Simulation summary

cubic ordered Ti0.5Hf0.5Zn2 [F-43m, #216], at the lattice parameters of TiNbZn4 by r2SCAN => magnetic moment 0.42 Bohr magnetons per atom
orthorhombic YInN2 [Pna21, #33] by HSE06 => computed smallest direct gap 2.70 eV, computed band gap with SOC 2.54 eV
tetragonal Sc2ZrPd3 [P4/mmm, #123] by r2SCAN => Sc 3d projected DOS at the Fermi level (states/eV per Sc atom) 0.64, Zr 4d projected DOS at the Fermi level (states/eV per Zr atom) 1.26, Pd 4d projected DOS at the Fermi level (states/eV per Pd atom) 0.20
monoclinic Co2P5O16 [P2/c, #13] by r²SCAN+U => m_h* (∥ a) 2.8 m₀, hole effective mass along the b axis 2.8 m₀
monoclinic CaV2O6 [C2/m, #12] by r²SCAN0 => computed smallest direct gap 5.77 eV
monoclinic LiLaS2 [P21/c, #14], evaluated at temperature T = 300 K by r2SCAN => frequency at 50% cumulative lattice thermal conductivity 41 1/cm, frequency at 90% cumulative lattice thermal conductivity 88 1/cm
double perovskite Sr2MgWO6 [I4/m, #87], nitrogen substitutional on oxygen (NO), Wyck. 4e, frac. coords [0, 0, 0.26] by r²SCAN with HSE06 band edges (remark: further charges may be stable) => number of unpaired electrons in the +3 charge state 0.00, number of unpaired electrons in the +2 charge state 1, number of unpaired electrons in the 0 charge state 1, number of unpaired electrons in the -1 charge state 0.00
Al (100)/ScPd3 (100), coincidence cell 4 by r²SCAN+rVV10 => ideal work of separation 3.95 J m⁻², minimum interfacial distance 2.37 Å, contact potential across the interface -0.383 eV